| Compound | Symmetry | Theory | Remark | Result |
|---|---|---|---|---|
| ordered PbZr0.5Ti0.5O3 | P4mm | DFT (PBE) | - | cell volume (10 atoms) 142.7 Å³ |
| Zr2SnSe3Te3 | P3m1 | rVV10 | - | cell volume (Z = 1) 266.2 Å³ |
| RbKAuAs | P21/m | r2SCAN meta-GGA | - | cell volume (Z = 2) 249.7 Å³ |
| MoSBr | P-1 | r²SCAN+rVV10 | - | cell volume 252.6 Å³; number of atoms in the cell 12 |
| PdAl | Pmmn | r2SCAN meta-GGA | - | cell volume 58.91 Å³; number of formula units Z 2 |
| SiP4Se7 | P-3m1 | rVV10 | - | cell volume 261.3 Å³; number of formula units Z 1 |
| CsIBr2 | R-3m | r2SCAN meta-GGA | - | cell volume (hexagonal axes) 489.4 Å³; number of formula units Z 3; volume per atom 40.78 Å³ |
| ZrTa5C6 | P-3m1 | DFT (PBE) | - | cell volume (Z = 1) 137.7 Å³ |
| LiCoC2O6 | R-3 | HSE06 hybrid DFT | - | cell volume (hexagonal axes) 257.2 Å³; number of formula units Z 3 |
| Fe13Pt3 | Amm2 | r2SCAN meta-GGA | - | cell volume 404.8 Å³; number of atoms in the cell 32 |
| Rb2CrGeCl6 | I4/mmm | r²SCAN+U+rVV10 | - | cell volume 528.6 Å³; number of formula units Z 2 |
| Sc5ZrN4 | C2/m | r2SCAN meta-GGA | - | cell volume 282.6 Å³; number of atoms in the cell 20 |
| Ag2MoO4 | Fd-3m | SCAN | - | cell volume 797.4 Å³; number of formula units Z 8; volume per atom 14.24 Å³ |
| MgRhTe | F-43m | r2SCAN meta-GGA | - | cell volume 240.4 Å³; number of formula units Z 4 |
| LaUN2 | R-3m | r2SCAN meta-GGA | - | cell volume (hexagonal axes, 12 atoms) 195.7 Å³ |
| ordered CsMgP0.5As0.5 | P4mm | DFT (PBEsol) | - | cell volume 175.0 Å³; number of atoms in the cell 6 |
| Pb2TeI2 | R-3m | r²SCAN+rVV10 | - | cell volume (hexagonal axes) 586.2 Å³; number of atoms in the cell 15 |
| NaOH·H2O | Cc | DFT (PBEsol) | - | cell volume (Z = 4) 225.1 Å³ |
| Ca4Ta6O19 | I23 | r²SCANh | - | cell volume (Z = 2) 790.5 Å³ |
| alpha-RbN3 | - | r2SCAN meta-GGA | - | cell volume (Z = 4) 298.1 Å³ |
| CaPb(CO3)2 | R-3 | r2SCAN meta-GGA | - | cell volume (hexagonal axes) 402.9 Å³; number of formula units Z 3 |
| NaFeGe2O6 pyroxene | - | DFT (PBEsol) | not the ground state | cell volume (Z = 4) 474.9 Å³ |
| InGaAlAs3 | Cm | DFT-LDA | - | cell volume 285.5 Å³; number of atoms in the cell 12 |
| Cu2Ag3 | Immm | r2SCAN meta-GGA | - | cell volume (Z = 2) 150.1 Å³ |
| Sr3CaSb4N4 | Cm | r2SCAN meta-GGA | - | cell volume 559.0 Å³; number of formula units Z 2 |
| K2Ce2CoO6 | C2/m | r²SCAN+U | - | cell volume (Z = 2) 382.6 Å³ |
| ordered Mg0.5Zn0.5S0.5Se0.5 | P3m1 | DFT (PBEsol) | - | cell volume 89.87 Å³; number of atoms in the cell 4 |
| ScB7N8 | Imm2 | rev-vdW-DF2 | - | cell volume (Z = 2) 308.4 Å³ |
| LiAl3O(BO4)(BO3) | P21/m | r2SCAN meta-GGA | - | cell volume 230.2 Å³; number of atoms in the cell 28 |
| WV3N4 | Pmm2 | DFT (PBEsol) | - | cell volume 70.37 Å³; number of formula units Z 1; volume per atom 8.796 Å³ |
| LuO | P63/mmc | PET-OMat-S (machine-learned potential) | - | cell volume 52.68 Å³; number of formula units Z 2 |
| Ba2LaNbO6 | Fm-3m | r2SCAN meta-GGA | - | cell volume (Z = 4) 658.0 Å³ |